First-principles data

crystal  symmetry  theory  remark  result
SrAg2SnSe2S2  C2  r2SCAN+rVV10  -  m_h at 6° to [001] 0.29 m_e; hole effective mass along the b axis 0.32 m_e; valence-band hole effective mass at an angle of 6° to the reciprocal axis a* 0.96 m_e
P4/mmm NbIr(100) on P-3m1 La2O3(01-11)  -  r2SCAN+rVV10  this method failed a lab check: work of separation  work of separation (WoS) 1.74 J/m2
tetragonal Mn2B  #140  SCAN  in its own antiferromagnetic order  net magnetic moment μ 0.0 μB/atom
La3ScIn2  #72  r²SCAN  -  Sc–In nearest-neighbor distance 3.15 Å; La–In nearest-neighbor distance 3.30 Å